Simulation summary

BaBiTaO6 [P-31c], at 600 K
functional: r2SCAN
CV: 2.33 MJ/(m³ K)
third-order force as a percentage of the second-order force for classical thermal displacements: 22

GeO₂ (germanium(IV) oxide) [I-4m2, #119], at 600 K
functional: r2SCAN
CV: 2.16 MJ/(m³ K)

C₆H₄Cl₂N₂NiO [P2/c, #13], at 300 K
functional: r²SCAN+rVV10
CV: 1.72 MJ/(m³ K)